Compound, Space group, Theory, Result
ordered TiGe1.5Si0.5, C2221, r2SCAN, intrinsic resistivity at 300 K 14 μΩ-cm
Ru3W, I4/mmm, r2SCAN, reflectivity (450 nm) 64 %; reflectivity (550 nm) 68 %; reflectivity (633 nm) 70 %; reflectivity (650 nm) 70 %